Calculated properties

Within PET-OMAD-S (machine-learned potential), InNb3 (P6_3/mmc, no. 194) is found to have a conventional cell volume of 147.4 Å³, a number of formula units Z of 2 and a volume per atom of 18.42 Å³.
Within optB88-vdW, Nb3HfSi2C6 (P3m1, no. 156) is found to have a conventional cell volume (Z = 1) of 159.4 Å³.
Within r2SCAN+D4, Ba2SiO4 (P21/m) is found to have a conventional cell volume (14 atoms) of 242.7 Å³ and a volume per atom of 17.34 Å³.
nickel was studied in DFT-LDA, where its conventional cell volume equals 40.09 Å³ and its number of atoms in the cell equals 4.
W2NbIr (Ama2) was studied in PET-OMAD-S (machine-learned potential), where its conventional cell volume (16 atoms) equals 252.4 Å³ and its volume per atom equals 15.78 Å³.
Within DFT (PBE), Pb2SSe (P4/mmm, no. 123) is found to have a conventional cell volume of 114.5 Å³ and a number of formula units Z of 1.
Within r2SCAN meta-GGA, SrPtAl3 (I4mm) is found to have a conventional cell volume (10 atoms) of 207.7 Å³.
Within DFT (PBEsol), Ta4VFe (C2/m) is found to have a conventional cell volume (Z = 2) of 186.5 Å³.
Within DFT (PBEsol), Hf4Sb2AsP (P-3m1, no. 164) is found to have a conventional cell volume of 164.3 Å³ and a number of atoms in the cell of 8.
Within PET-OMat-S (machine-learned potential), MoRh2Al3 (P4/mmm) is found to have a conventional cell volume of 84.70 Å³ and a number of formula units Z of 1.
Ag2SnGeSi2P6 (P1) was studied in DFT (PBEsol), where its conventional cell volume equals 248.3 Å³, its number of atoms in the cell equals 12 and its volume per atom equals 20.69 Å³.
Ti3Zr2N5 (C2/m) was studied in PET-OMat-S (machine-learned potential), where its conventional cell volume equals 214.7 Å³ and its number of formula units Z equals 2.
InBSbP (P3m1, no. 156) was studied in DFT (PBE), where its conventional cell volume (4 atoms) equals 82.88 Å³ and its volume per atom equals 20.72 Å³.
Within optPBE-vdW, Pt3S2O2Te2 (Cm, no. 8) is found to have a conventional cell volume of 328.2 Å³ and a number of atoms in the cell of 18.
Within r2SCAN+U, CrScZnO4 (Imma, no. 74) is found to have a conventional cell volume (28 atoms) of 309.7 Å³ and a volume per atom of 11.06 Å³.
Within r2SCAN+U, VMnBiO5 (P-1, no. 2) is found to have a conventional cell volume (16 atoms) of 226.1 Å³ and a volume per atom of 14.13 Å³.
Within r2SCAN meta-GGA, ReSr2NaH6 (Fm-3m, no. 225) is found to have a conventional cell volume of 483.2 Å³, a number of formula units Z of 4 and a volume per atom of 12.08 Å³.
Rh2MgCaN2 (P4/mmm, no. 123) was studied in HSE12s, where its conventional cell volume (Z = 1) equals 86.97 Å³.
AlSc2Bi2N5 (R3m, no. 160) was studied in BEEF-vdW, where its conventional cell volume (hexagonal axes) equals 394.6 Å³ and its number of atoms in the cell equals 30.
Within optPBE-vdW, Zn2Mg3Se2Te3 (Imm2, no. 44) is found to have a conventional cell volume of 596.7 Å³ and a number of atoms in the cell of 20.
Within r2SCAN+rVV10, SnKO2 (P-1, no. 2) is found to have a conventional cell volume (16 atoms) of 271.4 Å³ and a volume per atom of 16.96 Å³.
HfNiSi2 (P4/mmm) was studied in DFT (PBEsol), where its conventional cell volume equals 55.50 Å³ and its number of atoms in the cell equals 4.
SiGeN2O (P2_1, no. 4) was studied in DFT (PBE), where its conventional cell volume (Z = 2) equals 131.8 Å³.
CaYNTe (R3m) was studied in r2SCAN+rVV10, where its conventional cell volume (hexagonal axes) equals 258.4 Å³, its number of formula units Z equals 3 and its volume per atom equals 21.53 Å³.